Crystal  Space group  Method  Remark  Result
Si3As4  P-43m  revPBE+D3(BJ)  -  cell volume (Z = 1) 143.2 Å³; volume per atom 20.45 Å³
monoclinic sodium antimony disulfide  C2/m, no. 12  PBEsol  -  cell volume (16 atoms) 357.3 Å³; volume per atom 22.33 Å³
orthorhombic LaThAl$_3$  Cmcm, no. 63  r²SCAN  -  cell volume (20 atoms) 525.0 Å³; volume per atom 26.25 Å³
In2Ga3AlAs6  P21  r2SCAN+rVV10  -  cell volume 581.8 Å³; number of atoms in the cell 24
orthorhombic La$_2$Ga$_3$C  Imm2, no. 44  PET-OMAD-S (machine-learned potential)  -  cell volume (12 atoms) 241.3 Å³; volume per atom 20.11 Å³
Sr2RhCoN  P4/mmm  MS0  doubtful: the cell isn't fully relaxed  cell volume 110.1 Å³; number of atoms in the cell 5
orthorhombic ordered Ba$_{0.5}$Sr$_{0.5}$TiO$_3$  Imm2, no. 44  PBEsol  -  cell volume (20 atoms) 245.2 Å³
tetragonal Ti$_2$Co$_2$Cu  P4/mbm, no. 127  PBEsol  -  cell volume (10 atoms) 127.4 Å³